## Ca₂Ru₂Ga₂C in C2/m
r²SCAN results
400–700 nm absorption cross section per volume of a sphere in water in the small-particle limit: 18 μm²/μm³
700–1350 nm absorption cross section per volume of a sphere in water in the small-particle limit: 6.1 μm²/μm³

## Nb₃W₄Mo₄ in C2/m
r²SCAN results
400–700 nm absorption cross section per volume of a sphere in water in the small-particle limit: 11 μm²/μm³
700–1350 nm absorption cross section per volume of a sphere in water in the small-particle limit: 3.8 μm²/μm³